Calculated properties

| formula | symmetry | system | experiment | theory | result |
|---|---|---|---|---|---|
| IrSi64 | P-43m | - | - | r2SCAN | energy above hull 59 meV/atom; cohesive energy 4.67 eV/atom; states at Fermi level 0.12 per eV per atom; unenhanced Sommerfeld coefficient 18.2 mJ/(mol K²); density 2.55 g/cm³; formation energy with spin-orbit coupling 0.032 eV/atom |
| ZrS$_2$ (zirconium(IV) sulfide) | P2$_1$/m | - | ZrS2 (P-3m1): linear thermal expansion coefficient 11.7 10⁻⁶/K (300 to 1273 K), heat capacity 68.8 J/(mol K) (298 K), standard entropy 18.7 cal/(mol K) (298 K) | PET-OMAD-S (machine-learned potential) | lowest optical phonon at the zone centre (negative if imaginary) 103.0 cm⁻¹; mean linear thermal expansion coefficient at 300 K 9.938 10⁻⁶/K; mean Grüneisen parameter at 300 K 1.206; heat capacity at constant pressure at 300 K 67.98 J/(mol K); entropy at 298.15 K 80.25 J/(mol K) |
| Gd$_3$SiI$_3$ | I4$_1$32 | - | - | r2SCAN+rVV10 | energy above hull 0.0 meV/atom; cohesive energy 4.46 eV/atom; states at Fermi level 0.35 per eV per atom; unenhanced Sommerfeld coefficient 5.81 mJ/(mol K²); density 6.58 g/cm³; formation energy with spin-orbit coupling -1.302 eV/atom |
| intermetallic Sc$_2$NbZn(110) surface | P4/mmm | thickness t = 8.7 Å | - | PBEsol+DMFT | electronic heat capacity coefficient γ 10.580 mJ/(mol K²) |
| intermetallic Fe$_2$Ni$_3$Ir | P2$_1$/m | - | - | r2SCAN | energy above hull 42 meV/atom; cohesive energy 5.18 eV/atom; states at Fermi level 0.48 per eV per atom; unenhanced Sommerfeld coefficient 6.72 mJ/(mol K²); density 11.26 g/cm³; formation energy with spin-orbit coupling -0.111 eV/atom |
| chromium germanium carbide MAX phase | - | double counting: fixed, bands: r2scan, kelvin: 600 | Cr2GeC (Cr2AlC type, P63/mmc): band gap 0 eV (a metal, no gap), Sommerfeld coefficient 26.12 mJ/(mol K²) (specific heat) | r2SCAN+DMFT at 600 K with a fixed double counting, paramagnetic | paramagnet's gap by DMFT 0.0 eV; mass enhancement by DMFT 1.42; electronic heat capacity coefficient γ by DMFT, per formula unit 10.7 mJ/(mol K²); paramagnet's largest lasting local moment along one axis by DMFT 0.38 μB; largest instantaneous local moment along one axis by DMFT 1.95 μB |
| magnesium zinc selenide (Mg$_3$ZnSe$_4$) | P$\bar{4}$3m | - | - | r2SCAN, quasi-harmonic to first order, at constant pressure, with the electrons' part, if any | heat capacity at constant pressure at 300 K by r2SCAN 185.6 J/(mol K) |
| intermetallic Y$_2$HfFe$_9$ | R$\bar{3}$m | - | - | r2SCAN | energy above hull 95 meV/atom; cohesive energy 4.70 eV/atom; states at Fermi level 0.60 per eV per atom; unenhanced Sommerfeld coefficient 16.9 mJ/(mol K²); density 7.86 g/cm³; formation energy with spin-orbit coupling 0.018 eV/atom |